First-principles data

Sr-åkermanite (Sr2MgSi2O7) in P-421m by derived from diffusion Monte Carlo on cohesion (with LDA's fixed nodes) and from the RPA on formation and cohesion (on r2SCAN's orbitals) => RPA underestimation of the cohesive energy 0.26 eV per atom
tetragonal La2CuZn4Si3 in P-4m2, #115 by r2SCAN => perceptual lightness L* 78, redness (a*) -1, CIELAB yellow-blue coordinate b* 0.00, metric chroma C*ab 1
trigonal Nb2VAu9 in P-3m1, #164 by HSE06 => mean density of states in a window of roughly ±0.4 eV centred on EF 0.474 states/eV per atom, DOS spin polarization near EF 6.55 %, largest single-site spin moment (m_max) 2.768 Bohr magnetons
cubic HfTa3C4 in Pm-3m, #221 by r2SCAN => average Hf vibrational frequency ωav 169 1/cm, average Ta vibrational frequency ωav 135 1/cm, average C vibrational frequency ωav 593 1/cm
orthorhombic Co2Rh3 in Immm, #71 by r2SCAN => maximum local spin magnetic moment μ_spin within a sphere 2.15 Bohr magnetons
trigonal In4P2AsSb in P3m1, #156 by PBEsol => min. optical phonon freq. at Γ (imag. as negative) 29.33 1/cm
In(001)–1L-SnSe2 interface by r2SCAN+rVV10 with HSE06 band edges (remark: this method failed a lab check: a barrier's change between two contacts, against spectra) => electron barrier height 0.0775 eV, hole barrier height 1.36 eV
cubic NbRhSb in F-43m, #216 by r2SCAN => first-neighbor distance r(Nb–Rh) 2.68 Å, first-neighbor distance r(Rh–Sb) 2.68 Å
hexagonal SrPdSi in P6_3/mmc, #194 by r2SCAN => net magnetization 0.0 μB per atom
CoCr4Te8 in P-3m1 by r2SCAN => worst-axis ρ0λ 56.2 ×10⁻¹⁶ Ω m², degree of spin polarization of the current 19 %
amorphous AlLaTiOx (Al:La:Ti = 73:16:11) by r2SCAN+rVV10 (remark: a learned potential made the glass) => harmonic heat capacity at 500 K 0.754 J/g·K, harmonic heat capacity at 600 K 0.789 J/g·K
La2PtO4 in I4/mmm by HSE06 => calculated Eg 0.8 eV
tetragonal Fe4Co5 in I4/mmm, #139 by r2SCAN => volume-normalised absorption cross-section of a small spherical particle in water over 400–700 nm 15 μm²/μm³, volume-normalised absorption cross-section of a small spherical particle in water over 700–1350 nm 6.0 μm²/μm³
rhombohedral LaHfAs2 in R-3m, #166 by r2SCAN => G 58.2 GPa, elastic modulus (E) 146 GPa, transverse contraction ratio 0.25, density ρ 8.10 g/cm^3, bulk modulus B 97.7 GPa, universal anisotropic index 1.2
cubic MgHfIrAl in F-43m, #216 by r2SCAN => wavenumber of the highest-lying longitudinal polar phonon 343 1/cm
ilmenite-type magnesium metagermanate, H_i by r2SCAN, against HSE06's band edges => position of the defect's donor level below E_CBM 0.98 eV, distance of the deepest charge transition level from the closer band edge 0.98 eV, formation energy of interstitial H⁺ with the Fermi level at the valence band maximum (H2 gas reference) -2.02 eV
triclinic Na3BiO(OH)4·2H2O in P-1, #2 by HSE06 => calculated Eg 5.4 eV
monoclinic NaErO2 in C2/c, #15, Er_i by r2SCAN with HSE06 band edges (remark: further charges may be stable) => number of unpaired spins in the +3 charge state (4f electrons not counted) 0.00, number of unpaired spins in the +2 charge state (4f electrons not counted) 1
Ca2YAu2AgIn3 in Cm, Hf substituting for Ca, 1 in 6 by PBEsol => mean density of states in a window of roughly ±0.4 eV centred on EF 0.456 states/eV per atom
monoclinic CsSbBr6 in C2/m, #12 by r2SCAN+rVV10 => electron effective mass for density of states calculations 0.51 m_0, effective density of states in the conduction band at 300 K 9.1e+18 per cm³, E_CB2 − E_CB1 3.77 eV, hole effective mass mp* 2.3 m_0, hole density-of-states effective mass 5.7 m_0, VB effective density of states at 300 K 3.5e+20 per cm³
monoclinic IrAgCu3 in Cm, #8, +2.4% biaxial strain in the (001) plane by r2SCAN => min. optical phonon freq. at Γ (imag. as negative) 51.82 1/cm
orthorhombic C7H5Cl2NO2 in P2_12_12_1, #19 by r2SCAN+rVV10 => me* 8.60 m_0
trigonal MgBe2P2 in P-3m1, #164, conduction electrons by r2SCAN + spin-orbit coupling => thermoelectric power at 600 K and a carrier density of 1e+18 cm⁻³ -501 μV K⁻¹, thermoelectric power at 600 K and a carrier density of 1e+19 cm⁻³ -305 μV K⁻¹, thermoelectric power at 600 K and a carrier density of 1e+20 cm⁻³ -129 μV K⁻¹
tetragonal ScAu2Sn in I4/mmm, #139 by TM => mean density of states in a window of roughly ±0.2 eV centred on EF 0.368 states/eV per atom, mean carrier speed at the Fermi energy 8.444 10⁵ m/s